r2SCAN+rVV10 gives HfSnS3 (Pnma) (at 300 K) a percentage ratio of third-order to harmonic forces under classical thermal sampling of 18, a four-phonon share of heat-carrying phonon scattering in per cent of 16 and a percentage contribution of tunneling to thermal conductivity of 6.

r2SCAN+rVV10 gives the barium tin arsenide Ba3SnAs4 (Pnma) a formation energy from the elements of -1.08 eV per atom.